{"formula": "V2B", "sg": "I4/mcm", "xc": "r2SCAN", "shortest B–B bond length [Å]": 2.20, "V–B nearest-neighbor distance [Å]": 2.27}
{"formula": "CuZn(SO4)2", "sg": "P21/c", "xc": "r2SCAN", "S–O nearest-neighbor distance [Å]": 1.46, "Cu–O nearest-neighbor distance [Å]": 1.91, "Zn–O nearest-neighbor distance [Å]": 2.01}
{"formula": "cubic Rb2HfTeO6", "sg": "Fm-3m", "xc": "r2SCAN", "Te–O nearest-neighbor distance [Å]": 1.95, "Hf–O nearest-neighbor distance [Å]": 2.11, "Rb–O nearest-neighbor distance [Å]": 2.87}
{"formula": "orthorhombic Sc4InSe6", "sg": "Cmcm", "xc": "r2SCAN", "Sc–Se nearest-neighbor distance [Å]": 2.59, "In–Se nearest-neighbor distance [Å]": 2.96}
{"formula": "cubic Cs2CrBr6", "sg": "Fm-3m", "xc": "r²SCAN+U+rVV10", "Cr–Br nearest-neighbor distance [Å]": 2.51, "Cs–Br nearest-neighbor distance [Å]": 3.73}
{"formula": "tetragonal La2PtGa10", "sg": "I4/mmm", "xc": "r2SCAN", "shortest Ga–Ga bond length [Å]": 2.44, "Pt–Ga nearest-neighbor distance [Å]": 2.58, "La–Ga nearest-neighbor distance [Å]": 3.29}
{"formula": "cubic Nb3Ga2N", "sg": "P4132", "xc": "r2SCAN", "Nb–N nearest-neighbor distance [Å]": 2.19, "shortest Ga–Ga bond length [Å]": 2.60}
{"formula": "cubic TiFeCoGa", "sg": "F-43m", "xc": "r2SCAN", "Fe–Ga nearest-neighbor distance [Å]": 2.49, "Ti–Co nearest-neighbor distance [Å]": 2.49, "Ti–Fe nearest-neighbor distance [Å]": 2.49}
{"formula": "rhombohedral Cs2URu3O12", "sg": "R-3m", "xc": "r2SCAN", "Ru–O nearest-neighbor distance [Å]": 1.89, "U–O nearest-neighbor distance [Å]": 2.07, "Cs–O nearest-neighbor distance [Å]": 3.21}
{"formula": "tetragonal LaAg8Ga4", "sg": "I4/mmm", "xc": "r2SCAN", "shortest Ga–Ga bond length [Å]": 2.66, "Ag–Ga nearest-neighbor distance [Å]": 2.72, "shortest Ag–Ag bond length [Å]": 2.82, "La–Ag nearest-neighbor distance [Å]": 3.30}
{"formula": "orthorhombic Sr2NiAg", "sg": "Amm2", "xc": "r2SCAN", "Ni–Ag nearest-neighbor distance [Å]": 2.61, "Sr–Ni nearest-neighbor distance [Å]": 3.18, "Sr–Ag nearest-neighbor distance [Å]": 3.19}
{"formula": "monoclinic La4BiSbSe2", "sg": "P2/m", "xc": "r²SCAN+rVV10", "La–Se nearest-neighbor distance [Å]": 3.10, "La–Sb nearest-neighbor distance [Å]": 3.21, "La–Bi nearest-neighbor distance [Å]": 3.23}